Calculated properties

1. HfCoGe [P-62m]: DFT-PBEsol cell volume 132.7 Å³, number of formula units Z 3, volume per atom 14.74 Å³